DFT results

Q: What does rMS-RPBEl give for Hf$_{3}$O$_{2}$Sn (space group C2/m) (remark: doubtful: it includes the strain energy of another functional's geometry)?
A: The formation energy is -1.4 eV per atom.

Task: estimate the r²SCAN+rVV10 result for Cu$_{2}$GeMgTe$_{4}$ (space group I$\bar{4}$2m).
Answer: electron effective mass 0.33 electron masses